First-principles data

r2SCAN predicts that RaSnO3 (space group P63/mmc) has a volume of the unit cell (Z = 8) of 602.4 Å³.
SevenNet-l3i5+D3(BJ) (machine-learned potential) gives Si2GeO6 (space group C222) a volume of the unit cell (Z = 2) of 264.2 Å³ and a volume per atom of 14.68 Å³.
LDA gives Cd₂SO (space group Cm, No. 8) a conventional cell volume (Z = 4) of 296.8 Å³.
r2SCAN predicts that strontium gold tin fluoride (SrAuSnF₇) (space group Cmme, No. 67) has a volume of the unit cell of 687.6 Å³, a number of atoms in the cell of 40 and a volume per atom of 17.19 Å³.
r2SCAN predicts that barium gallium niobium oxide (BaGaNbO₅) (space group C2/c, No. 15) has a conventional cell volume (32 atoms) of 463.0 Å³ and a volume per atom of 14.47 Å³.
r2SCAN gives hafnium nickel antimonide (Hf₃Ni₃Sb₄) (space group I4̄3d, No. 220) a conventional cell volume (40 atoms) of 740.0 Å³.
PBEsol+SOC gives titanium monoselenide (TiSe) (space group P6̄m2, No. 187) a volume of the conventional unit cell of 33.08 Å³ and a number of formula units Z of 1.
HSE06 gives Au2Zn3Ga3 (space group R32) a conventional cell volume (hexagonal axes, Z = 3) of 390.0 Å³.
PBEsol gives Ir₂Sb₂TeS (space group P2₁, No. 4) a unit-cell volume (12 atoms) of 242.1 Å³.
r2SCAN gives the Ti-W-Ni compound TiWNi₆ (space group Pmm2, No. 25) a unit cell volume of 91.92 Å³ and a number of formula units Z of 1.
r2SCAN predicts that Au₂HfCl₄F₂ (space group Fmmm, No. 69) has a cell volume (36 atoms) of 921.2 Å³ and a volume per atom of 25.59 Å³.
MACE-MPA-0 (machine-learned potential) predicts that H₂CdGeO₄ (space group Pm, No. 6) has a volume of the unit cell of 75.52 Å³ and a number of atoms in the cell of 8.
r2SCAN+U+rVV10 gives copper metasilicate (CuSiO₃) (space group Pmma, No. 51) a volume of the conventional unit cell (Z = 2) of 111.5 Å³ and a volume per atom of 11.15 Å³.
MS0 gives sodium lithium tin fluoride (NaLiSn₂F₆) (space group R3, No. 146) a unit cell volume (hexagonal axes) of 458.8 Å³ and a number of formula units Z of 3.
r2SCAN+SOC gives the Nb-Ag compound Nb₃Ag₂ (space group Fmmm, No. 69) a unit-cell volume (20 atoms) of 353.7 Å³.
PBE predicts that aluminum gallium nitride (AlGaN₂) (space group P3m1, No. 156) has a volume of the conventional unit cell of 44.80 Å³ and a number of formula units Z of 1.